DFT results

crystal; symmetry; functional; result
Nb4CN3; Pm, #6; PBEsol; θ_D from the mean sound velocity 444.0 K
Y3Rh2IrSn3; P-62m, #189; r2SCAN; density ρ 8.93 g cm⁻³